tetragonal Th4AmO10 in I4/mmm
functional: HSE06
calculated energy gap: 1.63 eV

orthorhombic LaAuS2 in Pnnm
functional: r²SCAN+rVV10
energy above the hull (EAH): 59 meV atom⁻¹
atomization energy per atom: 5.13 eV per atom
volumetric mass density: 6.59 g/cm^3
heat of formation with spin-orbit effects included: -1.571 eV per atom

rhombohedral GaSiAsO5 in R3
functional: r²SCAN+rVV10
E_form: -2.17 eV per atom

orthorhombic MnMoTeO6 in P21212
functional: HSE06
average altermagnetic splitting ⟨ΔE⟩ from HSE06: 0.029 eV

ErV2 in P6/mmm
functional: HSE06
net magnetization: 0.99 Bohr magnetons per atom

rhombohedral ordered W0.5Mo0.5O3 in R3m, +1% uniaxial strain along [0001]
functional: HSE06
lowest Γ-point phonon frequency excluding acoustic modes (imaginary reported as negative): 28.97 1/cm

monoclinic In2PbGeTe2 in Cm
functional: vdW-DF3-opt2
average volume per atom: 34.9 Å³/atom

triclinic Y2CuGe4O12 in P-1
functional: r²SCAN+U
zz component of the Y electric-field-gradient tensor in its principal axis system: -7.88 ×10²¹ V/m²
yttrium electric field gradient (EFG) asymmetry parameter: 0.86
zz component of the Cu electric-field-gradient tensor in its principal axis system: -15.2 ×10²¹ V/m²
copper electric field gradient (EFG) asymmetry parameter: 0.02
size of the Cu NMR quadrupolar coupling CQ: 80.7 MHz
max. NQR freq. (Cu): 40.3 MHz

cubic HfPtCuIn in F-43m
functional: r2SCAN
mean density of states in a window of roughly ±0.4 eV centred on EF: 0.336 states/eV per atom

orthorhombic CaPdGa2 in Cmcm
functional: r2SCAN
zz component of the Ca electric-field-gradient tensor in its principal axis system: 2.36 ×10²¹ V/m²
calcium electric field gradient (EFG) asymmetry parameter: 0.68
size of the Ca NMR quadrupolar coupling CQ: 2.33 MHz
max. NQR freq. (Ca): 0.474 MHz
zz component of the Pd electric-field-gradient tensor in its principal axis system: 6.26 ×10²¹ V/m²
palladium electric field gradient (EFG) asymmetry parameter: 0.77

orthorhombic rubidium germanium triiodide in P212121
functional: HSE06
high-frequency dielectric constant: 5.02
refractive index: 2.24
refractive index anisotropy (Δn): 0.213
reflectivity below the band gap: 0.147
optical polarizability: 26.1 Å³ per formula unit

hexagonal MoRu2 in P63/mmc
functional: r2SCAN
mean Bader charge on molybdenum atoms: 0.68 e
mean Bader charge on ruthenium atoms: -0.34 e

tetragonal La2NiRuB2N2 in P-4m2
functional: r2SCAN
D(EF): 0.25 per eV per atom

cubic ScAlF6 in Fm-3m, hole transport
functional: HSE06 with spin–orbit coupling
max. power factor/τ (T = 300 K): 38 ×10¹⁰ W/(m K² s)
max. power factor/τ (T = 600 K): 55 ×10¹⁰ W/(m K² s)
max. power factor/τ (T = 900 K): 60 ×10¹⁰ W/(m K² s)

trigonal ZnBeTe2 in P3m1
functional: r²SCAN+rVV10
Pugh's ratio B/G: 1.77
longitudinal speed of sound: 4.24 km s⁻¹
transverse speed of sound: 2.41 km s⁻¹
mean sound velocity vm: 2.68 km s⁻¹
characteristic Debye temperature Θ: 272 K
minimum phonon thermal conductivity: 0.59 W/(m K)

cubic PtIn4 in Im-3m
functional: HSEsol
remark: without LO-TO splitting
highest optical phonon frequency at Γ: 205 1/cm

CaAgMgSi2 in I-4m2
functional: LDA
lowest Γ-point phonon frequency excluding acoustic modes (imaginary reported as negative): 122.5 1/cm

InCrVF6 in P312
functional: r²SCAN+U
local magnetic moment on Cr: 2.45 μ_B
local magnetic moment on V: 2.27 μ_B

Pt2FeAl in I4/mmm
functional: r2SCAN
μ_0M_s: 0.71 T
spin polarization at the Fermi level: -37 %

wurtz-stannite Cu2MgSiSe4
functional: r²SCAN with spin–orbit coupling
thermoelectric power of the undoped crystal at 900 K with density-of-states scattering: -733 μV K⁻¹

orthorhombic RbMnSbSe3 in Cmc21
functional: r²SCAN+rVV10
energy above the hull (EAH): 41 meV atom⁻¹
atomization energy per atom: 3.36 eV per atom
volumetric mass density: 4.76 g/cm^3
heat of formation with spin-orbit effects included: -0.819 eV per atom

orthorhombic Nb2Rh5Ga in Pbam
functional: r2SCAN
size of the Ga NMR quadrupolar coupling CQ: 15.9 MHz
max. NQR freq. (Ga): 8.15 MHz

tetragonal ScZrN2 in P4/mmm
functional: r2SCAN
root mean square Fermi velocity: 9.43 10⁵ m/s
a-axis plasma frequency: 6.55 eV
plasma energy along the b direction: 6.55 eV
ωp (E ∥ c): 6.50 eV

Ca2Ga3Ge in Cm
functional: PET-OMAD-S (machine-learned potential)
E_form: -0.52 eV per atom